Computed values

Formula & Symmetry & Theory & Result \\
\hline
Y$_2$PtAs (yttrium platinum arsenide) & No. 63 & r²SCAN & unit cell volume 377.8 Å³; number of atoms in the cell 16 \\
Au$_2$CdSiSe$_3$Te & No. 8 & PBEsol & volume of the conventional unit cell 401.1 Å³; number of atoms in the cell 16 \\
HgB$_4$O$_7$ & No. 63 & PBEsol & unit cell volume (48 atoms) 401.4 Å³; volume per atom 8.362 Å³ \\
Rb$_2$Cd$_2$PdCl$_8$ (rubidium cadmium palladium chloride) & No. 12 & r2SCAN+rVV10 & volume of the unit cell 668.7 Å³; number of atoms in the cell 26 \\
MgPbSSe & No. 12 & PET-OMAD-S+D3(BJ) (machine-learned potential) & unit cell volume (Z = 4) 350.6 Å³ \\
FeCo$_4$Ge$_3$ (iron cobalt germanide) & No. 123 & PBEsol & volume of the conventional unit cell 93.53 Å³; number of formula units Z 1 \\
Nb$_2$Se$_5$ (niobium selenide) & No. 139 & PBEsol & conventional cell volume 548.0 Å³; number of formula units Z 2 \\
intermetallic BaZrAu$_4$Al$_4$ & No. 99 & MACE-MPA-0 (machine-learned potential) & cell volume 207.4 Å³; number of atoms in the cell 10 \\
In$_2$Y$_6$Ga$_3$Si (indium yttrium gallium silicide) & No. 107 & TM & unit-cell volume 556.4 Å³; number of atoms in the cell 24 \\
MgAg2Cu & I4/mmm & PBEsol & unit-cell volume (Z = 2) 124.9 Å³ \\
HgCd$_2$TeSe$_2$ & No. 8 & HSE06 & cell volume V 374.3 Å³; number of atoms in the cell 12 \\
CS$_{14}$ & No. 166 & r2SCAN+D4 & unit cell volume (hexagonal axes) 1155 Å³; number of formula units Z 3; volume per atom 25.66 Å³ \\
TeSe$_2$ & No. 164 & r2SCAN+D4 & unit cell volume (3 atoms) 83.01 Å³ \\
Cs$_3$TaSe$_2$Po$_2$ & No. 42 & mBEEF & volume of the conventional unit cell (32 atoms) 1567 Å³; volume per atom 48.96 Å³ \\
Tl$_2$Ge$_2$O$_7$ & No. 74 & r²SCAN & cell volume (Z = 4) 491.5 Å³; volume per atom 11.17 Å³ \\
NaPO$_2$F$_2$ & No. 15 & r2SCAN+rVV10 & cell volume (24 atoms) 311.0 Å³ \\
In$_4$AlAsSb$_4$ & No. 44 & PBEsol & cell volume 643.0 Å³; number of formula units Z 2 \\
FeI2 & P-3m1 & r2SCAN+U+rVV10 & volume of the conventional unit cell (Z = 1) 96.84 Å³; volume per atom 32.28 Å³ \\
VAs (vanadium arsenide) & No. 63 & r²SCAN & cell volume V (Z = 4) 131.3 Å³ \\
LiLu2CuTe4 & P3m1 & r2SCAN+rVV10 & cell volume V (Z = 1) 216.6 Å³ \\
intermetallic Ti$_2$Ni$_3$ & No. 63 & PET-OMat-S (machine-learned potential) & conventional cell volume (Z = 4) 257.7 Å³ \\
Si$_2$CGe & No. 156 & PBEsol & unit cell volume 123.9 Å³; number of atoms in the cell 8; volume per atom 15.49 Å³ \\
CsBrCl2 & P63/mmc & HSE06 & unit cell volume 415.3 Å³; number of atoms in the cell 8; volume per atom 51.92 Å³ \\
Sr$_4$GeSI$_2$ & No. 10 & optB88-vdW & unit cell volume 286.3 Å³; number of formula units Z 1 \\
IrPSe & No. 198 & LDA & unit cell volume 191.7 Å³; number of atoms in the cell 12 \\
hexagonal CdS & - & r²SCAN & volume of the conventional unit cell (4 atoms) 101.6 Å³ \\
Li$_2$TlGaTe$_4$ (lithium thallium gallium telluride) & No. 82 & r2SCAN+D3(BJ) & volume of the conventional unit cell 503.0 Å³; number of atoms in the cell 16 \\
CdGeAs$_2$ & No. 39 & PET-OMAD-S (machine-learned potential) & volume of the conventional unit cell (Z = 8) 806.0 Å³ \\
intermetallic CaYNiGa$_3$ & No. 119 & PBEsol & unit cell volume 478.6 Å³; number of atoms in the cell 24 \\
YCu2Si & P63/mmc & r²SCAN & unit cell volume 132.3 Å³; number of atoms in the cell 8 \\
Mg2NF & R-3m & LDA & volume of the unit cell (hexagonal axes, Z = 3) 127.2 Å³ \\
KAuUTe$_3$ (potassium gold uranium telluride) & No. 63 & r2SCAN+rVV10 & cell volume (24 atoms) 768.0 Å³ \\